First-principles data

DFT (PBEsol) run on YHg (Pm-3m) finished: mean linear thermal expansion coefficient at 300 K = 13.21 10⁻⁶/K, mean Grüneisen parameter at 300 K = 1.730, heat capacity at constant pressure at 300 K = 51.48 J/(mol K), entropy at 298.15 K = 101.28 J/(mol K)